Computed values

Boltzmann transport at a constant relaxation time (r²SCAN's bands fitted to HSE06's, with spin-orbit coupling) predicts that Li3NbS4 (P-43m) (temperature: 600, bands: hse06, doping: 21) has a thermopower at 600 K for hole doping of 10²¹ cm⁻³ within the constant scattering time approximation of 186 μV K⁻¹, a hole conductivity effective mass at p = 10²¹ cm⁻³ and 600 K of 2.54 m_e, a hole complexity factor at 600 K and p = 10²¹ cm⁻³ of 2.2, a p-type power factor maximised over carrier concentration at 600 K for a 10 fs scattering time of 38.3 μW/(cm K²), a (S²σ)_max for hole doping along the highest-PF axis (CRTA, τ = 10 fs, T = 600 K) of 38.3 μW/(cm K²) and a thermoelectric power factor (PF) anisotropy ratio, best/worst axis, with hole doping optimised for the best axis (T = 600 K) of 1.0. Boltzmann transport at a constant relaxation time (r²SCAN's bands fitted to HSE06's, with spin-orbit coupling) predicts that NaCuH2 (I-42d) (temperature: 600, bands: hse06, doping: 21) has a thermopower at 600 K for hole doping of 10²¹ cm⁻³ within the constant scattering time approximation of 78 μV K⁻¹, a hole conductivity effective mass at p = 10²¹ cm⁻³ and 600 K of 1.05 m_e, a hole complexity factor at 600 K and p = 10²¹ cm⁻³ of 1.5, a p-type power factor maximised over carrier concentration at 600 K for a 10 fs scattering time of 14.6 μW/(cm K²), a (S²σ)_max for hole doping along the highest-PF axis (CRTA, τ = 10 fs, T = 600 K) of 16.5 μW/(cm K²) and a thermoelectric power factor (PF) anisotropy ratio, best/worst axis, with hole doping optimised for the best axis (T = 600 K) of 1.4.